{"formula": "VMoSe2S2", "sg": "P-6m2", "xc": "r2SCAN+rVV10", "ε″ (interband, 3 eV)": 11, "ε″ (interband, 5 eV)": 13}
{"formula": "La2ZnGe3 (lanthanum zinc germanide)", "sg": "Pmm2", "xc": "r²SCAN", "ε″ (interband, 3 eV)": 14, "ε″ (interband, 5 eV)": 8.6}
{"formula": "intermetallic SrLa2Mg3", "sg": "P4/mmm", "xc": "r²SCAN", "ε″ (interband, 0.5 eV)": 76, "ε″ (interband, 0.75 eV)": 46, "ε″ (interband, 1 eV)": 31, "ε″ (interband, 1.25 eV)": 26, "ε″ (interband, 1.5 eV)": 22, "ε″ (interband, 2 eV)": 15}
{"formula": "intermetallic Sc2Pt2Ga", "sg": "C2/c", "xc": "r²SCAN", "ε″ (interband, 0.5 eV)": 85, "ε″ (interband, 0.75 eV)": 60, "ε″ (interband, 1 eV)": 35, "ε″ (interband, 1.25 eV)": 27, "ε″ (interband, 1.5 eV)": 22, "ε″ (interband, 2 eV)": 15}
{"formula": "Cu2Au3Ge", "sg": "P4/mmm", "xc": "r²SCAN", "ε″ (interband, 3 eV)": 9.4, "ε″ (interband, 5 eV)": 5.6}
{"formula": "intermetallic Y3Rh2AuZn3", "sg": "P-62m", "xc": "r²SCAN", "ε″ (interband, 0.5 eV)": 96, "ε″ (interband, 0.75 eV)": 60, "ε″ (interband, 1 eV)": 44, "ε″ (interband, 1.25 eV)": 39, "ε″ (interband, 1.5 eV)": 24, "ε″ (interband, 2 eV)": 16}
{"formula": "NH4Te2", "sg": "I-42m", "xc": "r2SCAN+rVV10", "ε″ (interband, 0.5 eV)": 25, "ε″ (interband, 0.75 eV)": 5.2, "ε″ (interband, 1 eV)": 1.9, "ε″ (interband, 1.25 eV)": 0.95, "ε″ (interband, 1.5 eV)": 0.56, "ε″ (interband, 2 eV)": 0.26}
{"formula": "intermetallic Ba2Ir3PdSn4", "sg": "P-4m2", "xc": "r²SCAN", "ε″ (interband, 0.5 eV)": 67, "ε″ (interband, 0.75 eV)": 47, "ε″ (interband, 1 eV)": 37, "ε″ (interband, 1.25 eV)": 26, "ε″ (interband, 1.5 eV)": 18, "ε″ (interband, 2 eV)": 13}